Sc₄CTe₂Se in P2/m by r²SCAN -> ΔE_hull 53 meV/atom, crystal binding energy relative to isolated atoms 5.16 eV/atom, Fermi-level density of states 0.39 per eV per atom, γ_band 7.36 mJ/(mol K²), density 5.27 g/cc, ΔHf (incl. SOC) -1.306 eV/atom
RhMgGe in I4/mmm by r²SCAN -> ΔE_hull 37 meV/atom, crystal binding energy relative to isolated atoms 4.25 eV/atom, Fermi-level density of states 0.21 per eV per atom, γ_band 1.50 mJ/(mol K²), density 6.52 g/cc
GaNi₉Cr₂ in P4/mmm by r²SCAN -> ΔE_hull 15 meV/atom, crystal binding energy relative to isolated atoms 4.39 eV/atom, Fermi-level density of states 1.01 per eV per atom, γ_band 28.4 mJ/(mol K²), density 8.84 g/cc
Rh₅ZrP in P4/mmm by r²SCAN -> ΔE_hull 14 meV/atom, crystal binding energy relative to isolated atoms 5.95 eV/atom, Fermi-level density of states 0.53 per eV per atom, γ_band 8.82 mJ/(mol K²), density 10.28 g/cc